DFT results

Task: estimate the r²SCAN result for B2 PdCu (-0.5% biaxial strain in the (111) plane).
Answer: lowest zone-centre optic mode frequency (negative when imaginary) 211.0 cm⁻¹

Task: estimate the r²SCAN result for ScCo2RuC in P4/mmm.
Answer: logarithmic volume derivative of the magnetic moment 2.79 and B 203 GPa

Measurements on AuSn4 (η, Aea2) find a formation enthalpy of -38.7 kJ/mol (273 K).
Q: What does SCAN give for eta-AuSn4 in Ccce?
A: The formation energy per atom is -0.05 eV atom⁻¹.

Task: estimate the r2SCAN+D3(BJ) result for HfSnS2Se2 in Cm (-3% uniaxial strain along [001]).
Answer: volume per atom 24.2 Å3/atom

Task: estimate the r2SCAN with HSE06 band edges result for Lu_i in Lu4Zr3O12 in P1 (remark: further charges may be stable).
Answer: emission bandwidth at 300 K for hole capture by a center of charge +2 0.62 eV

Q: What does HISS give for Au2Ga2Sn in P63/mmc?
A: The theoretical E_g is 0.00 eV.

Q: What does MACE-MPA-0 (machine-learned potential) give for TiCrN2 in P4/mmm?
A: The volume per atom is 8.8 Å3/atom.

Q: What does r²SCAN give for Cr2VS4 in Pbam?
A: The ρλ product along the least favorable axis is 109 ×10⁻¹⁶ Ω m².

Q: What does r2SCAN+rVV10 give for InGeSb in I4/mmm?
A: The crystal density is 6.32 g/cm^3, the energy above the lowest-energy combination of other phases is 320 meV per atom, the cohesive energy E_c is 2.98 eV atom⁻¹ and the density of states at the Fermi level is 0.48 per eV per atom.

Task: estimate the HSE06+SOC result for hole transport in PbSe2 in Pa-3.
Answer: S (900 K, doping 1e+18 cm⁻³) 170 uV/K, S (900 K, doping 1e+19 cm⁻³) 267 uV/K and S (900 K, doping 1e+20 cm⁻³) 141 uV/K

Q: What does r2SCAN+rVV10 shifted to the HSE06 gap give for BaCeCu2Cl8 in P-3?
A: The refractive index for 589 nm light polarised normal to the c axis is 1.75 and the refractive index n_c at 589 nm is 2.95.

Task: estimate the r2SCAN+rVV10 result for C12H8CdI2N2 in C2/c.
Answer: CBM effective mass 2.30 mₑ